First-principles data

At the r2SCAN level, orthorhombic Fe$_2$Co$_3$Si (space group Cmmm, orthorhombic) shows a cell volume per atom of 11.2 Å³/atom. According to PBEsol, rhombohedral Zr$_4$Co$_2$NiZn (space group R$\bar{3}$m, rhombohedral) has a cell volume per atom of 16.1 Å³/atom. According to r2SCAN, cubic Na$_6$O(AsO$_4$)Br (space group F$\bar{4}$3m, cubic) has a cell volume per atom of 16.7 Å³/atom. According to r2SCAN, tetragonal FePt$_2$ (space group I4/mmm, tetragonal) has a cell volume per atom of 14.4 Å³/atom. According to r²SCAN+rVV10, monoclinic Fr$_2$PbS$_3$ (space group C2/m, monoclinic) has a cell volume per atom of 38.0 Å³/atom. At the r2SCAN level, tetragonal V$_5$Cr$_4$Rh (space group P4/mmm, tetragonal) shows a cell volume per atom of 12.8 Å³/atom. At the r2SCAN level, tetragonal ordered Mg$_{0.5}$Zn$_{0.5}$Se (space group P$\bar{4}$m2, tetragonal) (m/n superlattice, m = 1, n = 1) shows a cell volume per atom of 24.4 Å³/atom. At the r2SCAN level, hexagonal Ni$_2$HfSb (space group P6$_3$/mmc, hexagonal) shows a cell volume per atom of 15.6 Å³/atom. At the r2SCAN level, Y3Sc2Cu3 (space group Immm) shows a cell volume per atom of 21.8 Å³/atom. At the PBEsol level, ScV4Pt5 (space group P4/m) shows a cell volume per atom of 14.4 Å³/atom. According to r2SCAN, rhombohedral Mg$_2$Zn$_3$S$_3$Se$_2$ (space group R3m, rhombohedral) has a cell volume per atom of 22.1 Å³/atom. According to r2SCAN, hexagonal CeNiBiH$_2$ (space group P6$_3$/mmc, hexagonal) has a cell volume per atom of 15.1 Å³/atom. At the r2SCAN level, tetragonal ScPdGa$_5$ (space group P4/mmm, tetragonal) shows a cell volume per atom of 17.2 Å³/atom. According to r²SCAN+rVV10, spinel MgSc$_2$Se$_4$ (space group Fd$\bar{3}$m, cubic) has a cell volume per atom of 24.6 Å³/atom. At the PBEsol level, orthorhombic Ta$_2$NbAsP$_2$ (space group Amm2, orthorhombic) shows a cell volume per atom of 16.0 Å³/atom. At the r²SCAN+D3(BJ) level, trigonal Re$_2$SnS$_6$ (space group P3m1, trigonal) shows a cell volume per atom of 19.5 Å³/atom.